scandium(III) sulfide (Sc2S3) in R-3 by r2SCAN meta-GGA → heat capacity per unit mass at constant volume and 298 K 0.602 J g⁻¹ K⁻¹
Sc3MoO6 in R-3 by r2SCAN+U → heat capacity per unit mass at constant volume and 298 K 0.580 J g⁻¹ K⁻¹
NaCdAlF6 in Pnma by r2SCAN meta-GGA → heat capacity per unit mass at constant volume and 298 K 0.670 J g⁻¹ K⁻¹
MgInAlS4 in I-4 by r2SCAN meta-GGA → heat capacity per unit mass at constant volume and 298 K 0.517 J g⁻¹ K⁻¹